Computed values

Task: estimate the DFT (r2SCAN) result for FePtTe₄ (space group No. 10) (remark: other calculations of this phase find no net moment).
Answer: net magnetic moment 1.11 μB per formula unit

Task: estimate the TPSSh result for PbMnCdF6 (space group P312) (remark: another spin order may be lower).
Answer: net magnetic moment 5.00 μB per formula unit

Q: What does DFT (r2SCAN) give for Tl6PuO12 (space group R-3)?
A: The net magnetic moment is 1.20 μB per formula unit.

Q: What does hybrid DFT (HSE06) give for LiFeAl2O6 (space group C2/m) (remark: not the ground state)?
A: The net magnetic moment is 3.0 μB per formula unit.

Task: estimate the DFT (r2SCAN) result for MnSe (space group P63/mmc) (remark: not the ground state).
Answer: net magnetic moment 4.44 μB per formula unit

Q: What does r²SCANh give for Cu₁₆Mg₈RuSi₇Se₂₄S₈ (space group No. 8)?
A: The net magnetic moment is 0.00 μB per formula unit.

Q: What does r²SCAN+rVV10 give for double perovskite Cs₂NaScBr₆?
A: The net magnetic moment is 0.00 μB per formula unit.

Q: What does r²SCAN+U give for LaCu₃Cr₄O₁₂ (space group No. 204)?
A: The net magnetic moment is 0.00 μB per formula unit.